We ran PBE+D3(BJ) on ilmenite-type ZnSnO3 [R-3] and found that its unit cell volume (hexagonal axes, Z = 6) is 353.5 Å³.
We ran r2SCAN on Gd4AuBi3 [Pm-3m] and found that its unit cell volume is 250.6 Å³, its number of formula units Z is 1 and its volume per atom is 31.32 Å³.
When SnIr2O6 [Pmma] is calculated with r2SCAN+rVV10, the unit cell volume (Z = 8) is 792.7 Å³.
We ran PBEsol on monoclinic HfTaNbWC<sub>4</sub> [Cm, monoclinic] and found that its unit cell volume (Z = 2) is 176.3 Å³.
When tetragonal Li<sub>2</sub>AlH<sub>5</sub> [P4/mmm, tetragonal] is calculated with LDA, the unit cell volume (Z = 1) is 77.74 Å³.
When ZnMg3 [P-6m2] is calculated with HISS, the unit cell volume (4 atoms) is 83.02 Å³ and the volume per atom is 20.75 Å³.
When Ti2Ni2Pt [P4/mbm] is calculated with r2SCAN, the unit cell volume (10 atoms) is 133.8 Å³ and the volume per atom is 13.38 Å³.
When tetragonal Zr<sub>2</sub>PdAu [P4/mmm, tetragonal] is calculated with r2SCAN, the unit cell volume (4 atoms) is 75.41 Å³.
When orthorhombic TlRh<sub>3</sub>O<sub>6</sub> [Cmmm, orthorhombic] is calculated with r2SCAN, the unit cell volume (Z = 2) is 231.4 Å³.
We ran AM05 on In4NAs3 [P3m1] and found that its unit cell volume is 199.6 Å³ and its number of atoms in the cell is 8.
When tetragonal SrCu<sub>2</sub>O<sub>3</sub> [I4<sub>1</sub>/amd, tetragonal] is calculated with r2SCAN+U, the unit cell volume (24 atoms) is 322.1 Å³.
When LiAg3 [Pm-3m] is calculated with LDA, the unit cell volume is 61.66 Å³ and the number of atoms in the cell is 4.
We ran r2SCAN+U on tetragonal Pb<sub>2</sub>FeTaO<sub>6</sub> (lead iron tantalate) [I4mm, tetragonal] and found that its unit cell volume is 266.2 Å³ and its number of formula units Z is 2.
When monoclinic K<sub>4</sub>BeP<sub>2</sub> [C2/m, monoclinic] is calculated with r2SCAN+rVV10, the unit cell volume is 402.2 Å³ and the number of atoms in the cell is 14.
We ran r2SCAN on monoclinic Hg<sub>2</sub>ZnTe<sub>3</sub> [Cc, monoclinic] and found that its unit cell volume (24 atoms) is 790.7 Å³.
When orthorhombic CsNbB<sub>2</sub>O<sub>6</sub> [Pmn2<sub>1</sub>, orthorhombic] is calculated with HSE06+D3, the unit cell volume is 287.4 Å³, the number of formula units Z is 2 and the volume per atom is 14.37 Å³.